With hybrid DFT (HSE06), we obtain for scandium on the barium site in BaAgScSe₃ (P2₁/m) a charge-state transition level (+/0) referenced to the VBM of 1.39 eV and a charge-state transition level (+/0) under the CBM of 0.03 eV. Calculations on Ca on Ga's site next to a vacancy of N in wurtzite GaN (P63mc) with hybrid DFT (HSE06) yield a charge-state transition level (2+/+) referenced to the VBM of 0.88 eV, a charge-state transition level (2+/+) under the CBM of 2.31 eV, a charge-state transition level (+/0) referenced to the VBM of 0.91 eV and a charge-state transition level (+/0) under the CBM of 2.28 eV. Calculations on hydrogen at an interstitial site in Ga₈SbAs₇ (F4̄3m) with hybrid DFT (HSE06) yield a charge-state transition level (+/-) referenced to the VBM of 0.77 eV and a charge-state transition level (+/-) under the CBM of 0.14 eV. Calculations on an aluminum substitutional on magnesium in Mg₃ZnTe₄ (P4̄3m) with r2SCAN+rVV10 with HSE06 band edges (remark: further charges may be stable) yield a charge-state transition level (+/-) referenced to the VBM of 2.60 eV and a charge-state transition level (+/-) under the CBM of 0.23 eV. With hybrid DFT (HSE06), we obtain for P on N's site in BeCN2 (I-4m2) a charge-state transition level (2+/+) referenced to the VBM of 0.79 eV, a charge-state transition level (2+/+) under the CBM of 4.22 eV, a charge-state transition level (+/0) referenced to the VBM of 0.98 eV, a charge-state transition level (+/0) under the CBM of 4.03 eV, a charge-state transition level (0/2-) referenced to the VBM of 3.37 eV and a charge-state transition level (0/2-) under the CBM of 1.64 eV. Calculations on a fluorine substitutional on carbon in 3C-SiC with r2SCAN with HSE06 band edges (remark: further charges may be stable) yield a charge-state transition level (3+/2+) referenced to the VBM of 1.15 eV, a charge-state transition level (3+/2+) under the CBM of 1.08 eV, a charge-state transition level (2+/+) referenced to the VBM of 1.63 eV, a charge-state transition level (2+/+) under the CBM of 0.60 eV and a charge-state transition level (+/0) under the CBM of 0.04 eV. With hybrid DFT (HSE06), we obtain for a lithium substitutional on strontium in Sr₃CaHf₄O₁₂ (Pm) (site 1a at 0.48 0 0.51) a charge-state transition level (+/-) referenced to the VBM of 0.80 eV and a charge-state transition level (+/-) under the CBM of 5.11 eV. Calculations on a nitrogen substitutional on sulfur in Sr₂ScGaS₅ (Cmc2₁) (site 4a at 0 0.05 0.64) with hybrid DFT (HSE06) yield a charge-state transition level (0/-) referenced to the VBM of 0.88 eV and a charge-state transition level (0/-) under the CBM of 2.05 eV.